Q: What does HSE06 hybrid DFT give for TaIr2Ni [P4/mmm, No. 123]?
A: The volume of the unit cell is 55.62 Å³, the number of atoms in the cell is 4 and the volume per atom is 13.91 Å³.

Q: What does r2SCAN meta-GGA give for Sc6Mg2B8F [P3m1, No. 156]?
A: The volume of the conventional unit cell is 220.5 Å³, the number of atoms in the cell is 17 and the volume per atom is 12.97 Å³.

Q: What does GGA-PBEsol give for RbK5Cl6 [C2/m, No. 12]?
A: The unit cell volume (24 atoms) is 740.4 Å³.

Task: estimate the r2SCAN meta-GGA result for NbWAlC [P63mc, No. 186].
Answer: unit cell volume 110.5 Å³ and number of atoms in the cell 8

Q: What does r2SCAN meta-GGA give for KAg2(CO3)2 [P-1, No. 2]?
A: The cell volume is 162.4 Å³ and the number of atoms in the cell is 11.

Task: estimate the optB88-vdW result for Sn3NbS5Se3 [P3m1].
Answer: volume of the conventional unit cell 282.2 Å³, number of atoms in the cell 12 and volume per atom 23.52 Å³

Q: What does r2SCAN meta-GGA give for Ni5Mn4Al6Ge3O24 [C2/m, No. 12]?
A: The volume of the conventional unit cell (84 atoms) is 840.0 Å³.

Task: estimate the r2SCAN meta-GGA result for La6CuNi3 [Amm2, No. 38].
Answer: unit cell volume (20 atoms) 525.1 Å³

Q: What does SCAN give for τ-MnAl [P4/mmm]?
A: The conventional cell volume (2 atoms) is 26.33 Å³.

Q: What does GGA-PBEsol give for KBaSrLa3Ca6 [I4mm, No. 107]?
A: The unit-cell volume is 1034 Å³ and the number of formula units Z is 2.

Q: What does WC give for PtPd2Cd [P4/mmm]?
A: The unit cell volume (Z = 1) is 62.72 Å³.

Task: estimate the SevenNet-l3i5 (machine-learned potential) result for KClF6 [R-3, No. 148] (remark: doubtful).
Answer: cell volume (hexagonal axes, 24 atoms) 357.8 Å³ and volume per atom 14.91 Å³

Q: What does GGA-PBEsol give for Ir3PtAl4 [Pmmm]?
A: The cell volume (8 atoms) is 109.1 Å³.

Task: estimate the r2SCAN meta-GGA result for Ba2RhIrZn6 [R-3m, No. 166].
Answer: unit cell volume (hexagonal axes) 667.5 Å³, number of atoms in the cell 30 and volume per atom 22.25 Å³

Task: estimate the r2SCAN meta-GGA result for Mg3NbPt4 [P4/mmm, No. 123].
Answer: unit cell volume (Z = 1) 125.2 Å³

Task: estimate the GGA-PBE result for Ni3Cd2Si3P6 [I-43m, No. 217].
Answer: volume of the conventional unit cell 938.0 Å³, number of formula units Z 4 and volume per atom 16.75 Å³

Q: What does rev-vdW-DF2 give for Hf2Sn3S4Se6 [P3m1]?
A: The cell volume (15 atoms) is 368.1 Å³.

Q: What does GGA-PBEsol give for ordered Ba0.5Sr0.5NiSn [Cm, No. 8]?
A: The cell volume V is 300.4 Å³, the number of atoms in the cell is 12 and the volume per atom is 25.04 Å³.

Q: What does DFT-LDA give for NpCo2Si2 [I4/mmm, No. 139] (remark: not the ground state)?
A: The cell volume V is 137.1 Å³, the number of atoms in the cell is 10 and the volume per atom is 13.71 Å³.

Q: What does MS2 give for L21 Pd2ZrAl?
A: The unit cell volume is 262.4 Å³, the number of atoms in the cell is 16 and the volume per atom is 16.40 Å³.

Task: estimate the r2SCAN meta-GGA result for Ba4PdZn [C2/c, No. 15].
Answer: unit-cell volume (24 atoms) 1076 Å³ and volume per atom 44.84 Å³

Q: What does r2SCAN meta-GGA give for Lu4AsS3 [I4/mmm, No. 139]?
A: The cell volume V is 323.2 Å³, the number of formula units Z is 2 and the volume per atom is 20.20 Å³.

Q: What does r2SCAN meta-GGA give for HfTi3C2Sb2 [P3m1]?
A: The cell volume (8 atoms) is 124.2 Å³.

Task: estimate the MACE-MPA-0 (machine-learned potential) result for NbNiSn [F-43m, No. 216].
Answer: cell volume V 214.8 Å³ and number of formula units Z 4